DFT results

We ran DFT-HSE06 on the Ni_{In} defect in triclinic HInO4Se [P-1] (Wyck. 2i, x/a = 0.11, y/b = 0.02, z/c = 0.19) and found that its (0/+) charge transition level above the VBM is 0.39 eV, its (0/+) charge transition level below the CBM is 4.77 eV, its (-/0) charge transition level above the VBM is 1.17 eV and its (-/0) charge transition level below the CBM is 4.00 eV.